Computed values

Q: What does r²SCAN give for Au4GaSn (C2/m)?
A: The states at Fermi level with spin-orbit coupling is 0.39 per eV per atom.

Task: estimate the r2SCAN+rVV10 result for HgMn4S8 (P-1).
Answer: states at Fermi level with spin-orbit coupling 0.07 per eV per atom

Task: estimate the r²SCAN result for tetragonal GdTaSi (P4/nmm, no. 129).
Answer: states at Fermi level with spin-orbit coupling 0.25 per eV per atom

Task: estimate the r²SCAN result for monoclinic Y5Pt2Ge5 (C2/m, no. 12).
Answer: states at Fermi level with spin-orbit coupling 0.33 per eV per atom

Task: estimate the r²SCAN result for orthorhombic Y2NiIrAl4 (Amm2, no. 38).
Answer: states at Fermi level with spin-orbit coupling 0.53 per eV per atom and cohesive energy with spin-orbit coupling 4.99 eV/atom

Task: estimate the r²SCAN result for hexagonal PaIrAl (P-62m, no. 189).
Answer: states at Fermi level with spin-orbit coupling 0.51 per eV per atom

Q: What does r²SCAN give for monoclinic Hf2Zr3Si4 (P21/c, no. 14)?
A: The states at Fermi level with spin-orbit coupling is 0.48 per eV per atom and the cohesive energy with spin-orbit coupling is 6.14 eV/atom.

Q: What does r²SCAN give for orthorhombic Y3RhIr2In2Ge (Amm2, no. 38)?
A: The states at Fermi level with spin-orbit coupling is 0.60 per eV per atom.

Task: estimate the r²SCAN result for orthorhombic Mg8Pt2Ag (Imm2, no. 44).
Answer: states at Fermi level with spin-orbit coupling 0.35 per eV per atom

Task: estimate the r2SCAN+rVV10 result for tetragonal Ag2AuGeSe4 (I-4, no. 82).
Answer: states at Fermi level with spin-orbit coupling 0.73 per eV per atom

Q: What does r²SCAN give for tetragonal CaAu2Sn2 (P4/nmm, no. 129)?
A: The states at Fermi level with spin-orbit coupling is 0.33 per eV per atom.

Q: What does r²SCAN give for tetragonal TaNi14Cu (P4/mmm, no. 123)?
A: The states at Fermi level with spin-orbit coupling is 1.10 per eV per atom and the cohesive energy with spin-orbit coupling is 4.74 eV/atom.

Q: What does r²SCAN give for tetragonal Ca4PdPt3 (P4/mmm, no. 123)?
A: The states at Fermi level with spin-orbit coupling is 0.23 per eV per atom.

Q: What does r²SCAN give for tetragonal Y2MgIr (P4/mmm, no. 123)?
A: The states at Fermi level with spin-orbit coupling is 0.67 per eV per atom and the cohesive energy with spin-orbit coupling is 4.57 eV/atom.

Q: What does r²SCAN give for SrAu2Zn2In (P-3m1)?
A: The states at Fermi level with spin-orbit coupling is 0.35 per eV per atom.

Task: estimate the r²SCAN result for trigonal Hf2CuAuGa2 (P3m1, no. 156).
Answer: states at Fermi level with spin-orbit coupling 0.24 per eV per atom

Task: estimate the r²SCAN result for tetragonal BaMg2AuZn (I4mm, no. 107).
Answer: states at Fermi level with spin-orbit coupling 0.66 per eV per atom

Q: What does r²SCAN give for Sr2CuAu3Ge4 (P-4m2)?
A: The states at Fermi level with spin-orbit coupling is 0.35 per eV per atom.

Task: estimate the r²SCAN result for monoclinic Sr2CdPtO6 (P21/c, no. 14).
Answer: states at Fermi level with spin-orbit coupling 0.22 per eV per atom

Q: What does r²SCAN give for CaY3Au2 (Pmc21)?
A: The states at Fermi level with spin-orbit coupling is 0.86 per eV per atom.

Q: What does r²SCAN give for cubic La21Mn8Sn7C12 (Fm-3m, no. 225)?
A: The states at Fermi level with spin-orbit coupling is 0.70 per eV per atom.

Task: estimate the r²SCAN result for orthorhombic YGa2Sn2 (Cmcm, no. 63).
Answer: states at Fermi level with spin-orbit coupling 0.39 per eV per atom

Task: estimate the r2SCAN+rVV10 result for monoclinic BaIn3Bi4 (C2/m, no. 12).
Answer: states at Fermi level with spin-orbit coupling 0.44 per eV per atom

Task: estimate the r2SCAN+rVV10 result for orthorhombic Ag2CuAuO4 (Immm, no. 71).
Answer: states at Fermi level with spin-orbit coupling 0.09 per eV per atom

Task: estimate the r2SCAN+rVV10 result for orthorhombic Sr2BiGeS5 (Cmc21, no. 36).
Answer: states at Fermi level with spin-orbit coupling 0.12 per eV per atom

Task: estimate the r2SCAN+rVV10 result for rhombohedral Y8BiAs3Te4 (R-3m, no. 166).
Answer: states at Fermi level with spin-orbit coupling 0.37 per eV per atom

Q: What does r²SCAN give for TmPt2Si2 (I4/mmm)?
A: The states at Fermi level with spin-orbit coupling is 0.51 per eV per atom.

Q: What does r2SCAN+rVV10 give for cubic Sr3Pd3Bi4 (I-43d, no. 220)?
A: The states at Fermi level with spin-orbit coupling is 0.64 per eV per atom.

Task: estimate the r²SCAN result for cubic MgHfPtZn (F-43m, no. 216).
Answer: states at Fermi level with spin-orbit coupling 0.46 per eV per atom and cohesive energy with spin-orbit coupling 4.27 eV/atom

Q: What does r²SCAN give for hexagonal MnAuZn (P-62m, no. 189)?
A: The states at Fermi level with spin-orbit coupling is 0.42 per eV per atom.

Q: What does r²SCAN give for tetragonal MnNiPtZn (I-4m2, no. 119)?
A: The states at Fermi level with spin-orbit coupling is 0.19 per eV per atom and the cohesive energy with spin-orbit coupling is 4.08 eV/atom.

Task: estimate the r²SCAN result for monoclinic Sc2Pt2Ga3Ge (Cm, no. 8).
Answer: states at Fermi level with spin-orbit coupling 0.24 per eV per atom